Computed values

- W2OsN in P-6m2: a learned potential, on a structure that the potential relaxed and DFT didn't MLIP-relaxed volume (no DFT relaxation) 12.47 A^3/atom, formation energy from a machine-learning potential on its own relaxed structure without DFT relaxation -0.233 eV/atom, ML-potential decomposition energy (negative if stable, structure relaxed by the potential and not by DFT) -44 meV per atom
- Ba₂F₂Te₅ in Cmcm: a learned potential, on a structure that the potential relaxed and DFT didn't MLIP-relaxed volume (no DFT relaxation) 29.86 A^3/atom, formation energy from a machine-learning potential on its own relaxed structure without DFT relaxation -1.744 eV/atom, ML-potential decomposition energy (negative if stable, structure relaxed by the potential and not by DFT) 135 meV per atom